DFT results

Sb2ScZr3 in I4mm, tetragonal, evaluated at temperature T = 600 K | DFT (r2SCAN) | median phonon mean free path for heat conduction 13 nm | v_median of heat-carrying phonons 2.5 km/s | median heat-carrier lifetime 4.8 ps
LaMgB3O7 in Cmme | DFT (r2SCAN) | inverse volume compressibility 196 GPa
Ag2AuAl in I4/mmm | DFT (r2SCAN) | Ag 4d PDOS at EF (states/eV/Ag atom) 0.047 | Au 5d PDOS at EF (states/eV/Au atom) 0.053 | Al 3p PDOS at EF (states/eV/Al atom) 0.39
IrRh4V in Cmmm, orthorhombic | DFT (r2SCAN) | calculated electronic band gap Eg with SOC included 0.00 eV
BaO3PdSr in C2/m, monoclinic | DFT (r2SCAN) | energy above hull (E_hull) 3 meV/atom | E_coh per atom 4.98 eV atom⁻¹ | ρ_calc 6.45 g cm⁻³
ErF6Rb3 in Fm-3m, cubic | r2SCAN shifted to the HSE06 gap | energy at which direct absorption first reaches 10 per micrometre 9.12 eV | optical absorption coefficient for vertical transitions at a wavelength of 589 nm 0.00 per μm | maximum theoretical PV efficiency for a 0.5-micrometer-thick absorber (direct absorption only) 0.0 %
Ta2Te in P4/nmm, tetragonal | r2SCAN+rVV10 | n(Ta 5d) per atom summed over filled states 4.1 | barycentre of the filled part of the Ta 5d band referenced to the Fermi energy -2.44 eV | n(Te 5s) per atom summed over filled states 1.8 | barycentre of the filled part of the Te 5s band referenced to the Fermi energy -12.31 eV | n(Te 5p) per atom summed over filled states 4.2 | barycentre of the filled part of the Te 5p band referenced to the Fermi energy -4.23 eV
Se4Ti5 in I4/m, tetragonal | hybrid DFT (HSE06) | max. abs. magnetic moment per Ti atom (within atomic spheres) 1.01 μB
AlCo3Ga2 in P4/mmm, tetragonal | DFT (r2SCAN) | shear modulus μ 102 GPa | Young's modulus (Y) 259 GPa | Poisson's ratio 0.27 | ρ_calc 8.24 g cm⁻³ | inverse volume compressibility 185 GPa | A^U 0.79
RhCu4Zn in C2/m | DFT (r2SCAN) | mean atomic volume 12 Å³/atom
BaIn7 in P4/mmm, tetragonal | DFT (r2SCAN) | ε2^inter(3 eV) 13 | ε2^inter(5 eV) 2.5
CaMg4Zn in Pmma | DFT (r2SCAN) | ρλ figure of merit along the worst transport axis 25.1 ×10⁻¹⁶ Ω m²
LaP2Pt2 in P4/nmm, tetragonal | DFT (r2SCAN) | N(EF) 0.27 per eV per atom
CaO4V2 in C2221, orthorhombic | r2SCAN+U | root-mean-square displacement of Ca along one axis at 298 K 0.070 Å | root-mean-square displacement of V along one axis at 298 K 0.057 Å | root-mean-square displacement of O along one axis at 298 K 0.068 Å
Br8CsLaSn2 in P-1, triclinic | r2SCAN+rVV10 | modulus of the lanthanum nuclear quadrupole coupling e²Qq/h 30.2 MHz | maximum lanthanum nuclear quadrupole resonance (NQR) frequency 6.47 MHz | electric field gradient Vzz at Sn -13.1 ×10²¹ V/m² | quadrupole asymmetry parameter for tin 0.28
amorphous silicon-carbon (36 at.% Si and 64 at.% C, 2.043 g/cm3) | r2SCAN+rVV10 (remark: a learned potential made the glass) | cv (harmonic, 100 K) 0.216 kJ/(kg K) | cv (harmonic, 150 K) 0.388 kJ/(kg K) | cv (harmonic, 200 K) 0.544 kJ/(kg K) | cv (harmonic, 250 K) 0.676 kJ/(kg K) | cv (harmonic, 300 K) 0.785 kJ/(kg K) | cv (harmonic, 400 K) 0.949 kJ/(kg K)